Simulation summary

When Ba(PF6)Cl (space group R3m) is calculated with r2SCAN, the electron density of states mass is 0.64 m_e, the effective density of conduction states at 300 K is 1.3e+19 per cm³, the distance to the next conduction band is 1.03 eV, the hole density of states mass is 33 m_e, the effective density of valence states at 300 K is 4.8e+21 per cm³ and the distance to the next valence band is 0.28 eV.
We ran r2SCAN on CaBe2Ge2-type Ni₂SmAs₂ and found that its mean Bader charge (Sm) is 1.62 e, its mean Bader charge (Ni) is -0.18 e and its mean Bader charge (As) is -0.64 e.
We ran r2SCAN on Lu₂BaO₄ (space group Cmcm, orthorhombic) and found that its rms displacement along one axis at 298 K (Ba) is 0.078 Å, its rms displacement along one axis at 298 K (Lu) is 0.068 Å and its rms displacement along one axis at 298 K (O) is 0.080 Å.
We ran r2SCAN on the (111) Cu3Au-type Pt₃Ti surface (top layer Pt3Ti, then Pt3Ti) and found that its tensile surface stress averaged over directions is 4.0 N/m.
We ran r2SCAN+rVV10 with HSE06 band edges on monolayer antimonene on VS2 (remark: this method failed a lab check: a barrier's change between two contacts, against spectra) and found that its electron barrier is 1.427 eV and its hole barrier is 0.042 eV.
We ran r2SCAN+U on the v_Mg⁰ defect in VMg₂O₃ (space group Immm, orthorhombic) (Mg-rich regime) and found that its change of net moment is 2 μB.
When Au₅Cu₂La₅ (space group C2/m, monoclinic) is calculated with r2SCAN, the absorption of a small sphere in water (400 to 700 nm) is 29 μm²/μm³ and the absorption of a small sphere in water (700 to 1350 nm) is 4.8 μm²/μm³.
We ran r2SCAN+rVV10 on the (132) surface of ScCuIn2 (space group Cmcm) and found that its work function is 4.2 eV.